{"formula": "K2Ca3Si3O10", "sg": "P-1", "xc": "r²SCAN", "unit cell volume (36 atoms) [Å³]": 490.0}
{"formula": "ZrBr4", "sg": "P2/c", "xc": "LDA", "unit cell volume [Å³]": 299.3, "number of atoms in the cell": 10}
{"formula": "CaMgIn4O8", "sg": "Pm", "xc": "PBEsol+D3(BJ)", "remark": "doubtful: it relaxed to a cell whose proportions differ from the given one's by over 8%", "unit cell volume (Z = 1) [Å³]": 189.1}
{"formula": "PdCo", "sg": "R-3m", "xc": "PBE", "remark": "not the ground state", "unit cell volume (hexagonal axes, 6 atoms) [Å³]": 80.36, "volume per atom [Å³]": 13.39}
{"formula": "CuAl3", "sg": "Pm-3m", "xc": "PBEsol", "unit cell volume [Å³]": 59.33, "number of atoms in the cell": 4}
{"formula": "spinel ZnFe2O4", "sg": "Fd-3m", "xc": "PBE+D3", "unit cell volume (Z = 8) [Å³]": 602.0}
{"formula": "CuInGe2O6", "sg": "R3", "xc": "r²SCAN", "unit cell volume (hexagonal axes, Z = 3) [Å³]": 323.3, "volume per atom [Å³]": 10.78}
{"formula": "V5CoPt4", "sg": "P4/mmm", "xc": "r²SCAN", "unit cell volume [Å³]": 135.1, "number of formula units Z": 1}
{"formula": "ZnRuGa", "sg": "Cmcm", "xc": "WC", "unit cell volume (Z = 4) [Å³]": 165.4, "volume per atom [Å³]": 13.78}
{"formula": "Pb2UO5", "sg": "C2/c", "xc": "r²SCAN", "unit cell volume [Å³]": 535.0, "number of atoms in the cell": 32, "volume per atom [Å³]": 16.72}
{"formula": "Mn2RuSn", "sg": "Pmmn", "xc": "r²SCAN", "unit cell volume [Å³]": 125.2, "number of atoms in the cell": 8, "volume per atom [Å³]": 15.65}
{"formula": "KBiTi2O6", "sg": "I-42m", "xc": "PBE", "unit cell volume (20 atoms) [Å³]": 242.8}
{"formula": "CdHgSTe", "sg": "P3m1", "xc": "Stillinger-Weber (force field)", "unit cell volume [Å³]": 116.0, "number of formula units Z": 1}
{"formula": "Nb5Pb3", "sg": "Cmmm", "xc": "vdW-DF3-opt1", "unit cell volume [Å³]": 321.1, "number of atoms in the cell": 16}
{"formula": "δ-Ni2Si", "xc": "PBEsol", "unit cell volume [Å³]": 127.4, "number of atoms in the cell": 12}
{"formula": "MnSn", "sg": "P6/mmm", "xc": "PBEsol", "unit cell volume (Z = 3) [Å³]": 107.4}
{"formula": "Cu3Au-type TiPt3", "xc": "r²SCAN", "unit cell volume (4 atoms) [Å³]": 60.28}
{"formula": "Hf3TiZr4O4", "sg": "P3m1", "xc": "MACE-MPA-0 (machine-learned potential)", "unit cell volume [Å³]": 184.6, "number of atoms in the cell": 12, "volume per atom [Å³]": 15.39}
{"formula": "pyrite-type CdSe2", "sg": "Pa-3", "xc": "r²SCAN+rVV10", "unit cell volume [Å³]": 293.2, "number of formula units Z": 4}
{"formula": "Lu4(CN2)3Cl6", "sg": "P1", "xc": "PBE", "unit cell volume [Å³]": 431.9, "number of atoms in the cell": 19, "volume per atom [Å³]": 22.73}
{"formula": "AuPO4", "sg": "Ibam", "xc": "vdW-DF3-opt2", "unit cell volume [Å³]": 300.2, "number of formula units Z": 4}
{"formula": "HgAsP", "sg": "R3m", "xc": "LDA", "unit cell volume (hexagonal axes) [Å³]": 198.6, "number of atoms in the cell": 9}
{"formula": "InAg6Al", "sg": "P4/mmm", "xc": "r²SCAN", "unit cell volume [Å³]": 140.3, "number of formula units Z": 1}
{"formula": "MgZnPt3Si", "sg": "R3m", "xc": "PBEsol", "unit cell volume (hexagonal axes, Z = 3) [Å³]": 279.8, "volume per atom [Å³]": 15.54}